First-principles data

Compound, Symmetry, Method, Result
cubic Tl3TaS4, I-43m, HSE06, unit-cell volume 475.8 Å³; number of formula units Z 2
rhombohedral KAl2SnBi3, R3m, r2SCAN, "unit-cell volume (hexagonal axes, Z = 3) 740.7 Å³; volume per atom 35.27 Å³"
triclinic TaNbAs2P2, P-1, PBEsol, unit-cell volume 200.7 Å³; number of atoms in the cell 12
Pb2Mg2S3Se, P3m1, PBEsol, unit-cell volume 229.6 Å³; number of formula units Z 1; volume per atom 28.70 Å³
SiC, Cmmm, PET-OMAD-S+D3(BJ) (machine-learned potential), unit-cell volume 112.9 Å³; number of formula units Z 4
rhombohedral YSc3O6, R-3, HSE06, unit-cell volume (hexagonal axes) 395.1 Å³; number of formula units Z 3
monoclinic In3GaP3Sb, Pm, HSE06, unit-cell volume 211.8 Å³; number of atoms in the cell 8; volume per atom 26.47 Å³
AlSiTe, R-3m, HSE06+D3, "unit-cell volume (hexagonal axes, Z = 6) 463.7 Å³"